Calculated properties

SevenNet-0 (machine-learned potential) predicts that K1 Li1 O6 Ta2 (space group R32) has a volume of the conventional unit cell (hexagonal axes) of 371.7 Å³ and a number of formula units Z of 3.

rVV10 predicts that O1 Sn1 (space group Pmn21) has a volume of the conventional unit cell of 78.36 Å³ and a number of atoms in the cell of 4.

PET-OMAD-S (machine-learned potential) predicts that Mg4SSe2Te (space group C2/m) has a cell volume V of 334.2 Å³ and a number of formula units Z of 2.

SevenNet-0 (machine-learned potential) gives Cd1 Ge1 K2 O4 (space group I-4) (remark: doubtful: it relaxed to a cell whose proportions differ from the given one's by over 8%) a volume of the conventional unit cell (16 atoms) of 282.5 Å³.

MACE-MPA-0 (machine-learned potential) gives C1 Mo2 Si2 Sr1 (space group P4/mmm) a volume of the unit cell of 100.7 Å³ and a number of atoms in the cell of 6.

r2SCANh predicts that Cu6Te3S (space group R3c) has a unit cell volume (hexagonal axes) of 1133 Å³ and a number of atoms in the cell of 60.

PET-OMAD-S (machine-learned potential) gives Hg2 O7 V2 (space group C2/m) a cell volume of 319.4 Å³ and a number of atoms in the cell of 22.

EAM (force field) gives Fe7 Pt1 (space group Im-3m) a unit cell volume of 184.4 Å³ and a number of formula units Z of 2.

PET-OMat-S (machine-learned potential) gives Ge2 Si4 W3 (space group Cm) a unit cell volume (18 atoms) of 256.2 Å³ and a volume per atom of 14.23 Å³.

HSE03 gives Mo10 Ta1 Ti1 (space group C2/m) a unit cell volume of 374.3 Å³, a number of atoms in the cell of 24 and a volume per atom of 15.60 Å³.

MACE-MPA-0 (machine-learned potential) gives Nb1 Si4 Ta1 V2 (space group Pmmm) a unit cell volume of 115.2 Å³, a number of atoms in the cell of 8 and a volume per atom of 14.40 Å³.

DFT-PBE gives Pt1 Sn2 Zn1 (space group P-3m1) a volume of the conventional unit cell of 88.83 Å³ and a number of atoms in the cell of 4.

DFT-PBEsol gives B20 NiSi a conventional cell volume of 89.20 Å³ and a number of atoms in the cell of 8.

DFT-PBEsol gives Heusler Rh2CuSn (space group Fm-3m) a unit-cell volume (Z = 4) of 230.1 Å³.

DFT-PBE predicts that Eu1 Na4 Se6 Si2 (space group C2) has a unit cell volume of 674.4 Å³ and a number of atoms in the cell of 26.

DFT-r2SCAN gives SrMgS2O8 (space group R-3) a cell volume (hexagonal axes) of 420.7 Å³ and a number of atoms in the cell of 36.

DFT-r2SCAN predicts that Au1 Ga2 La1 Rh1 (space group P4/nmm) has a cell volume (Z = 2) of 199.3 Å³ and a volume per atom of 19.93 Å³.

r2SCAN+rVV10 gives Ag3 S4 V1 (space group P-43m) a cell volume of 207.6 Å³ and a number of formula units Z of 1.

DFT (LDA) gives Heusler MnNi2Sb (space group Fm-3m) a volume of the unit cell of 205.6 Å³ and a number of atoms in the cell of 16.

DFT-PBEsol gives W2Ga3 (space group P-1) (remark: doubtful: it relaxed to a cell whose proportions differ from the given one's by over 8%) a volume of the unit cell of 75.48 Å³ and a number of formula units Z of 1.

DFT-r2SCAN gives Al2 Ca1 Ga2 (space group I4/mmm) a volume of the unit cell of 197.0 Å³, a number of atoms in the cell of 10 and a volume per atom of 19.70 Å³.

DFT-r2SCAN predicts that Co1 Pd5 Te1 (space group P4/mmm) has a conventional cell volume of 116.1 Å³ and a number of atoms in the cell of 7.

DFT-PBEsol predicts that Fe1 Ni1 P2 (space group P21/m) has a unit-cell volume (8 atoms) of 90.80 Å³.

DFT-r2SCAN gives LaReCdH6 (space group F-43m) a unit cell volume of 382.7 Å³ and a number of atoms in the cell of 36.